Simulation summary

| compound | space group | theory | result |
|---|---|---|---|
| tetragonal BaCu3Si | P4/nmm | r²SCAN | mean Bader charge on barium atoms 1.21 e; mean Bader charge on copper atoms -0.27 e; mean Bader charge on silicon atoms -0.41 e |
| rhombohedral Mg8Ag6Sn | R-3 | r²SCAN | mean Bader charge on magnesium atoms 1.47 e; mean Bader charge on silver atoms -1.92 e; mean Bader charge on tin atoms -0.21 e |
| orthorhombic CaPdIn4 | Pmma | r²SCAN | mean Bader charge on calcium atoms 1.38 e; mean Bader charge on palladium atoms -0.98 e; mean Bader charge on indium atoms -0.10 e |
| tetragonal BaMgRhIn2 | P4/mmm | r²SCAN | mean Bader charge on barium atoms 1.07 e; mean Bader charge on magnesium atoms 1.30 e; mean Bader charge on rhodium atoms -2.02 e; mean Bader charge on indium atoms -0.17 e |
| LaNiAgGe2 | I-4m2 | r²SCAN | mean Bader charge on lanthanum atoms 1.56 e; mean Bader charge on nickel atoms -0.24 e; mean Bader charge on silver atoms -0.36 e; mean Bader charge on germanium atoms -0.47 e |
| Hf2TiNiPd3As4 | Pm | r²SCAN | mean Bader charge on hafnium atoms 1.73 e; mean Bader charge on titanium atoms 1.44 e; mean Bader charge on nickel atoms -0.16 e; mean Bader charge on palladium atoms -0.45 e; mean Bader charge on arsenic atoms -0.85 e |
| K4RhIr3Se8 | R-3m | r²SCAN | mean Bader charge on potassium atoms 0.78 e; mean Bader charge on rhodium atoms 0.34 e; mean Bader charge on iridium atoms 0.25 e; mean Bader charge on selenium atoms -0.53 e |
| rhombohedral Nb2Cr3Ga | R-3m | r²SCAN | mean Bader charge on niobium atoms 0.70 e; mean Bader charge on chromium atoms -0.21 e; mean Bader charge on gallium atoms -0.77 e |
| monoclinic CaMg2Au8 | C2/m | r²SCAN | mean Bader charge on calcium atoms 1.41 e; mean Bader charge on magnesium atoms 1.64 e; mean Bader charge on gold atoms -0.59 e |
| monoclinic AmMoN3 | C2/c | r²SCAN | mean Bader charge on americium atoms 1.93 e; mean Bader charge on molybdenum atoms 2.21 e; mean Bader charge on nitrogen atoms -1.38 e |
| MnPt3Te8 | R-3m | r2SCAN+rVV10 | mean Bader charge on manganese atoms 0.85 e; mean Bader charge on platinum atoms -0.41 e; mean Bader charge on tellurium atoms 0.05 e |
| perovskite TlCoF3 | - | r2SCAN+U | mean Bader charge on thallium atoms 0.89 e; mean Bader charge on cobalt atoms 1.55 e; mean Bader charge on fluorine atoms -0.81 e |
| Sc4GeSe3 | Cmmm | r²SCAN | mean Bader charge on scandium atoms 1.61 e; mean Bader charge on germanium atoms -1.98 e; mean Bader charge on selenium atoms -1.49 e |
| Fe2PdBr6Cl2 | P-3 | r2SCAN+U+rVV10 | mean Bader charge on iron atoms 1.45 e; mean Bader charge on palladium atoms 0.67 e; mean Bader charge on bromine atoms -0.42 e; mean Bader charge on chlorine atoms -0.52 e |
| Na4TiO4 | P-1 | r²SCAN | mean Bader charge on sodium atoms 0.86 e; mean Bader charge on titanium atoms 2.15 e; mean Bader charge on oxygen atoms -1.40 e |
| cubic Ba2NdIrO6 | Fm-3m | r²SCAN | mean Bader charge on barium atoms 1.59 e; mean Bader charge on neodymium atoms 2.12 e; mean Bader charge on iridium atoms 2.08 e; mean Bader charge on oxygen atoms -1.23 e |
| hexagonal BaTcO3 | - | r²SCAN | mean Bader charge on barium atoms 1.61 e; mean Bader charge on technetium atoms 2.04 e; mean Bader charge on oxygen atoms -1.21 e |
| orthorhombic Ba2AuSe | Cmcm | r2SCAN+rVV10 | mean Bader charge on barium atoms 1.32 e; mean Bader charge on gold atoms -1.20 e; mean Bader charge on selenium atoms -1.45 e |
| orthorhombic La3CO2 | Immm | r²SCAN | mean Bader charge on lanthanum atoms 1.65 e; mean Bader charge on carbon atoms -2.03 e; mean Bader charge on oxygen atoms -1.46 e |
| CsWCl6 | R-3 | r2SCAN+U+rVV10 | mean Bader charge on cesium atoms 0.89 e; mean Bader charge on tungsten atoms 2.39 e; mean Bader charge on chlorine atoms -0.55 e |
| triclinic Pb4Hf2Nb2O13 | P1 | r²SCAN | mean Bader charge on lead atoms 1.38 e; mean Bader charge on hafnium atoms 2.73 e; mean Bader charge on niobium atoms 2.89 e; mean Bader charge on oxygen atoms -1.29 e |
| trigonal CaCu2F9 | P321 | r²SCAN | mean Bader charge on calcium atoms 1.72 e; mean Bader charge on copper atoms 1.81 e; mean Bader charge on fluorine atoms -0.59 e |
| tetragonal Ti2MnAu | P4/mmm | r²SCAN | mean Bader charge on titanium atoms 1.11 e; mean Bader charge on manganese atoms -0.87 e; mean Bader charge on gold atoms -1.36 e |
| La3Si6N11 | P4bm | r²SCAN | mean Bader charge on lanthanum atoms 2.01 e; mean Bader charge on silicon atoms 3.18 e; mean Bader charge on nitrogen atoms -2.28 e |
| B-type Lu2Si2O7 | - | r²SCAN | mean Bader charge on lutetium atoms 2.29 e; mean Bader charge on silicon atoms 3.32 e; mean Bader charge on oxygen atoms -1.60 e |
| monoclinic Li4SnIrO6 | C2 | r²SCAN | mean Bader charge on lithium atoms 0.91 e; mean Bader charge on tin atoms 2.48 e; mean Bader charge on iridium atoms 1.66 e; mean Bader charge on oxygen atoms -1.30 e |
| tetragonal FeCoRh2 | P4/mmm | r²SCAN | mean Bader charge on iron atoms 0.68 e; mean Bader charge on cobalt atoms 0.41 e; mean Bader charge on rhodium atoms -0.55 e |
| monoclinic La6Sb5Se | C2/m | r2SCAN+rVV10 | mean Bader charge on lanthanum atoms 1.60 e; mean Bader charge on antimony atoms -1.63 e; mean Bader charge on selenium atoms -1.41 e |
| tetragonal Cr3PdN | P-4m2 | r²SCAN | mean Bader charge on chromium atoms 0.97 e; mean Bader charge on palladium atoms -1.19 e; mean Bader charge on nitrogen atoms -1.73 e |
| C16H20N2O2 | P21 | r2SCAN+rVV10 | mean Bader charge on carbon atoms 0.21 e; mean Bader charge on hydrogen atoms 0.04 e; mean Bader charge on oxygen atoms -1.25 e; mean Bader charge on nitrogen atoms -0.91 e |
| tetragonal TlIO4 | I41/a | r²SCAN | mean Bader charge on thallium atoms 0.91 e; mean Bader charge on iodine atoms 3.36 e; mean Bader charge on oxygen atoms -1.07 e |
| cubic La4Rh12B3As | Im-3m | r²SCAN | mean Bader charge on lanthanum atoms 1.54 e; mean Bader charge on rhodium atoms -0.49 e; mean Bader charge on boron atoms -0.03 e; mean Bader charge on arsenic atoms -0.16 e |